First-principles data

Crystal & Space group & Case & Method & Remark & Result \\
\hline
rhombohedral Hf$_2$CN & R$\bar{3}$m & - & r2SCAN & - & states at Fermi level with spin-orbit coupling 0.22 per eV per atom; cohesive energy with spin-orbit coupling 7.67 eV/atom \\
chalcopyrite ZnGeSb2 & I-42d & - & r2SCAN+SOC & The undoped crystal's own electrons and holes change the coefficient by 10 μV/K or more up to 10¹⁸ per cm³ at 300 K, up to 10¹⁹ at 600 K and up to 10²⁰ at 900 K, and the second set's often at heavier doping and lower temperature too. Those values, of which some even have their sign reversed, hang on the gap, and on giving electrons and holes the same relaxation time. r2SCAN usually makes a gap too narrow. HSE06 gives these bands a gap of 0.47 eV & undoped conductivity over relaxation time (300 K) 0.14 ×10¹⁸ per Ω m s; undoped conductivity over relaxation time (600 K) 1.2 ×10¹⁸ per Ω m s; undoped conductivity over relaxation time (900 K) 3.6 ×10¹⁸ per Ω m s \\
BeCdGe2As4 & I-4 & - & r2SCAN+SOC & The undoped crystal's own electrons and holes change the coefficient by 10 μV/K or more up to 10¹⁸ per cm³ at 600 K and up to 10¹⁹ at 900 K, and the second set's often at heavier doping and lower temperature too. Those values hang on the gap, and on giving electrons and holes the same relaxation time. r2SCAN usually makes a gap too narrow. HSE06 gives these bands a gap of 0.91 eV & undoped Seebeck coefficient (300 K) -205 μV/K; undoped Seebeck coefficient (600 K) -150 μV/K; undoped Seebeck coefficient (900 K) -98 μV/K \\
tetragonal LaWN$_3$ (lanthanum tungsten nitride) & P4/mbm & - & r2SCAN & - & volume 12.7 Å³ per atom \\
trigonal La$_4$IrCu$_2$Si$_3$HBr & P3m1 & - & r2SCAN & - & magnetic moment 0.00 μB per atom \\
trigonal ordered Hf$_{2.5}$Ti$_{0.5}$CN$_2$ & P$\bar{3}$m1 & Vac$_\text{Hf}^{0}$ (site 1 of 3), calculated in a cell of 36 atoms & PBEsol & - & density of states within about 0.4 eV of the Fermi level 0.218 states/eV per atom \\
orthorhombic perovskite NaMgF$_3$(010)/anosovite-type Ta$_3$N$_5$(110) heterojunction & - & - & r2SCAN+rVV10 with HSE06 band edges & - & valence offset (film less substrate) -4.53 eV; conduction offset (film less substrate) 2.84 eV \\
orthorhombic scandium aluminum silicide Sc$_3$AlSi$_2$ & Immm & - & r2SCAN & without LO-TO splitting & highest zone-center phonon 373 cm⁻¹ \\